First-principles data

According to HSE06 + spin-orbit coupling, holes in wolframite-type MgWO₄ in #13 has a Seebeck coefficient at 300 K (doping 1e+18 per cm³) of 741 μV/K, a Seebeck coefficient at 300 K (doping 1e+19 per cm³) of 543 μV/K, a Seebeck coefficient at 300 K (doping 1e+20 per cm³) of 348 μV/K and a Seebeck coefficient at 300 K (doping 1e+21 per cm³) of 171 μV/K.